DFT results

monoclinic CsK4H5 [C2/m] was studied in MACE-MPA-0 (machine-learned potential), where its unit cell volume (20 atoms) equals 486.5 Å³.